Simulation summary

formula, space group, theory, result
Y6PbSn, "P4/mmm, tetragonal", PBE, unit-cell volume (Z = 1) 229.2 Å³
FeOCl, "Imma, orthorhombic", r2SCAN+rVV10, cell volume V 188.6 Å³; number of formula units Z 4
Hf9Pd10, "P4/mmm, tetragonal", r2SCAN, unit-cell volume (Z = 1) 357.8 Å³; volume per atom 18.83 Å³
Sr2BiNbO6, I4/m, SevenNet-l3i5 (machine-learned potential), cell volume (20 atoms) 305.8 Å³
Na5VO4F2, "P21, monoclinic", r2SCAN, unit-cell volume 343.7 Å³; number of formula units Z 2
Sc2AsS, "R-3m, rhombohedral", PBEsol, unit cell volume (hexagonal axes) 221.3 Å³; number of formula units Z 3
Cd2STe, P3m1, PET-OMAD-S (machine-learned potential), unit cell volume 117.0 Å³; number of atoms in the cell 4
MgAuScS3, "R3m, rhombohedral", r2SCAN+rVV10, "volume of the conventional unit cell (hexagonal axes, 18 atoms) 380.2 Å³; volume per atom 21.12 Å³"